hexagonal BN(0001)/α-W(111) interface
functional: r2SCAN+rVV10
remark: this method missed its lab check
electronic permittivity of the film along the normal: 2.73